First-principles data

According to r²SCAN, La2Rh3CuGe4 (P-4m2) has a calculated energy gap of 0.00 eV.